First-principles data

r2SCAN+rVV10 gives Ca8Bi5P [I-4] a shear modulus of 17.2 GPa, a Young's modulus E of 45.0 GPa, a Poisson's ratio of 0.31, a ρ_calc of 5.50 g cm⁻³, an incompressibility K of 39.8 GPa and a universal anisotropy of 1.0.
r²SCAN gives CsDySb2Te5 [Pnma] a compression modulus of 23 GPa.
r²SCAN gives Ca2Pt2Ga [C2/c] a stiffness matrix element C44 of 30.4 GPa, a stiffness matrix element C55 of 43.2 GPa, a stiffness matrix element C66 of 46.5 GPa, a stiffness matrix element C15 of -16.1 GPa, a stiffness matrix element C25 of 4.6 GPa and a stiffness matrix element C35 of -14.4 GPa.
r²SCAN gives MnCoNiGa [F-43m] a stiffness matrix element C11 of 252 GPa, a stiffness matrix element C12 of 144 GPa and a stiffness matrix element C44 of 140 GPa.
r²SCAN predicts that HfVGe [I4/mmm] has an average phonon frequency of the Hf atoms of 127 cm⁻¹, an average phonon frequency of the V atoms of 229 cm⁻¹ and an average phonon frequency of the Ge atoms of 210 cm⁻¹.
r2SCAN+rVV10 gives C17H17BrO3 [P-1] a V/N of 9.2 Å3/atom.
PBEsol+U predicts that MgFeF6 [R-3] ((0001) biaxial strain, ε = +2.4%) has an electronic density of states near the Fermi level (within about 0.2 eV) of 0.595 states/eV per atom, a spin polarisation of the electronic states near the Fermi level of 100 % and a maximum local spin moment of 3.822 μ_B.
r2SCAN+U gives NaTl2MoF6 [Fm-3m] an electric field gradient V_zz at Na of 0.00 ×10²¹ V/m², an electric field gradient V_zz at Tl of 0.00 ×10²¹ V/m², an electric field gradient V_zz at Mo of 0.00 ×10²¹ V/m², an electric field gradient V_zz at F of 6.19 ×10²¹ V/m² and an asymmetry parameter η of the F EFG tensor of 0.00.
r²SCAN gives AgGa2Al5 [I4/mmm] a (ρλ)_max (worst transport axis) of 8.97 ×10⁻¹⁶ Ω m².
PET-OMat-S (machine-learned potential) gives TlGeTe3 [P2_1/m] (remark: doubtful: the cell's symmetry or starting geometry may have kept it from a lower structure) a V/N of 31.8 Å3/atom.
r2SCAN+U+rVV10 predicts that CoMn2Br6 [C2/m] has a formation energy of -1.01 eV/atom.
r2SCAN+rVV10 gives Eu2TeBr2 [R-3m] a Te 5p-band center vs. VBM (occupied states) of -3.21 eV, a Br 4p PDOS per atom integrated over occupied states of 5.3 and a Br 4p-band center vs. VBM (occupied states) of -4.73 eV.
r2SCAN+U gives V6O7F5 [P1] a V 3d PDOS per atom integrated over occupied states of 3.0, a V 3d-band center vs. VBM (occupied states) of -2.74 eV, an O 2p PDOS per atom integrated over occupied states of 5.0, an O 2p-band center vs. VBM (occupied states) of -4.25 eV, a F 2p PDOS per atom integrated over occupied states of 5.6 and a F 2p-band center vs. VBM (occupied states) of -6.86 eV.
HSE06+SOC predicts that holes in BaCO3 [Pmmn] has a maximum S²σ/τ at 300 K of 13 ×10¹⁰ W/(m K² s), a maximum S²σ/τ at 600 K of 30 ×10¹⁰ W/(m K² s) and a maximum S²σ/τ at 900 K of 39 ×10¹⁰ W/(m K² s).
r2SCAN+rVV10 predicts that Au3Sn2Bi2 [C2/m] has an unscreened free-carrier plasma energy ħω_p of 5.65 eV, a lowest unscreened intraband plasma energy over electric-field directions of 4.47 eV, a lowest plasmon energy of 10.78 eV, a quasi-static Q_LSPR (−ε_1/ε_2) at 633 nm of 0.75, a percentage of solar radiation absorbed by an opaque slab of 25 % and a T_vis of a 10 nm film of 17 %.
r2SCAN+SOC gives electrons in Ti7Sn3O20 [Cmmm] a Seebeck coefficient at 900 K and a carrier concentration of 1e+18 cm⁻³ of -686 μV K⁻¹, a Seebeck coefficient at 900 K and a carrier concentration of 1e+19 cm⁻³ of -488 μV K⁻¹, a Seebeck coefficient at 900 K and a carrier concentration of 1e+20 cm⁻³ of -294 μV K⁻¹ and a Seebeck coefficient at 900 K and a carrier concentration of 1e+21 cm⁻³ of -128 μV K⁻¹.